Q: What does PET-MAD, harmonic, at constant volume, on a structure that the potential relaxed and DFT didn't give for YBiO (No. 129)?
A: The MLIP harmonic CV(298 K) is 67.5 J/(mol K).

Task: estimate the PET-MAD, harmonic, at constant volume, on a structure that the potential relaxed and DFT didn't result for ZnIn₂SnO₆ (No. 54).
Answer: MLIP harmonic CV(298 K) 196 J/(mol K)

Q: What does PET-MAD, harmonic, at constant volume, on a structure that the potential relaxed and DFT didn't give for YAg₂ScO₄ (No. 57)?
A: The MLIP harmonic CV(298 K) is 163.2 J/(mol K).

Q: What does a learned potential, harmonic, at constant volume, on a structure that the potential relaxed and DFT didn't give for Na₃Mg₆AlP₆O₂₄ (No. 167) (element: Mg)?
A: The MLIP harmonic CV(298 K) is 648 J/(mol K).

Q: What does PET-MAD, harmonic, at constant volume, on a structure that the potential relaxed and DFT didn't give for HfRu₂Se₆ (No. 6)?
A: The MLIP harmonic CV(298 K) is 210.6 J/(mol K).

Task: estimate the PET-MAD, harmonic, at constant volume, on a structure that the potential relaxed and DFT didn't result for BaGa₂TiO₆ (No. 160).
Answer: MLIP harmonic CV(298 K) 193 J/(mol K)

Q: What does PET-OMat, harmonic, at constant volume, on a structure that the potential relaxed and DFT didn't give for Ni₂TeS₂ (No. 143)?
A: The MLIP harmonic CV(298 K) is 113.0 J/(mol K).

Q: What does PET-MAD, harmonic, at constant volume, on a structure that the potential relaxed and DFT didn't give for HgGa₂S₂ (No. 58)?
A: The MLIP harmonic CV(298 K) is 115.0 J/(mol K).

Task: estimate the PET-MAD, harmonic, at constant volume, on a structure that the potential relaxed and DFT didn't result for ZnHf₂O₅ (No. 62).
Answer: MLIP harmonic CV(298 K) 152.8 J/(mol K)

Task: estimate the a learned potential, harmonic, at constant volume, on a structure that the potential relaxed and DFT didn't result for BaAu13 (Fm-3c) (element: Ba).
Answer: MLIP harmonic CV(298 K) 343 J/(mol K)

Task: estimate the PET-MAD, harmonic, at constant volume, on a structure that the potential relaxed and DFT didn't result for BaMgSn₂Se₆ (No. 15).
Answer: MLIP harmonic CV(298 K) 239 J/(mol K)

Task: estimate the PET-MAD, harmonic, at constant volume, on a structure that the potential relaxed and DFT didn't result for AuSiNS (Pccn).
Answer: MLIP harmonic CV(298 K) 74.4 J/(mol K)

Task: estimate the PET-MAD, harmonic, at constant volume, on a structure that the potential relaxed and DFT didn't result for BiAlSe2F4 (P1).
Answer: MLIP harmonic CV(298 K) 169.6 J/(mol K)

Task: estimate the a learned potential, harmonic, at constant volume, without any electrons' part, on a structure that the potential relaxed and DFT didn't result for NaBiFeNbO6 (R3).
Answer: MLIP harmonic CV(298 K) 199 J/(mol K)

Task: estimate the a learned potential, harmonic, at constant volume, without any electrons' part, on a structure that the potential relaxed and DFT didn't result for Zn₃W₂O₉ (No. 11).
Answer: MLIP harmonic CV(298 K) 266 J/(mol K)

Task: estimate the a learned potential, harmonic, at constant volume, on a structure that the potential relaxed and DFT didn't result for CuSc₇In₆Se₁₄ (No. 146).
Answer: MLIP harmonic CV(298 K) 669 J/(mol K)

Q: What does PET-OMat, harmonic, at constant volume, on a structure that the potential relaxed and DFT didn't give for CuZn₂O₃ (No. 131)?
A: The MLIP harmonic CV(298 K) is 123.0 J/(mol K).

Q: What does a learned potential, harmonic, at constant volume, without any electrons' part, on a structure that the potential relaxed and DFT didn't give for Sr₇Mg₄Cd₁₃As₁₆ (No. 156) (element: Mg)?
A: The MLIP harmonic CV(298 K) is 960 J/(mol K).

Task: estimate the PET-MAD, harmonic, at constant volume, on a structure that the potential relaxed and DFT didn't result for Ta₄Si₃ (No. 140).
Answer: MLIP harmonic CV(298 K) 156.1 J/(mol K)

Q: What does PET-MAD, harmonic, at constant volume, on a structure that the potential relaxed and DFT didn't give for Cu₄WO₅ (No. 8)?
A: The MLIP harmonic CV(298 K) is 197 J/(mol K).

Task: estimate the PET-MAD, harmonic, at constant volume, on a structure that the potential relaxed and DFT didn't result for Rh₃SbTe₅ (No. 6).
Answer: MLIP harmonic CV(298 K) 215.1 J/(mol K)

Q: What does a learned potential, harmonic, at constant volume, without any electrons' part, on a structure that the potential relaxed and DFT didn't give for Na₃Si₃N₅ (No. 8)?
A: The MLIP harmonic CV(298 K) is 180 J/(mol K).

Task: estimate the PET-OMat, harmonic, at constant volume, on a structure that the potential relaxed and DFT didn't result for LaYIrO₅ (No. 83).
Answer: MLIP harmonic CV(298 K) 164.0 J/(mol K)

Q: What does PET-MAD, harmonic, at constant volume, on a structure that the potential relaxed and DFT didn't give for Ga₃S₄ (No. 58)?
A: The MLIP harmonic CV(298 K) is 156.1 J/(mol K).